The (321) surface of A15 V3Si [Pm-3n] was studied in r2SCAN, where its surface energy γ equals 2.63 J m-2.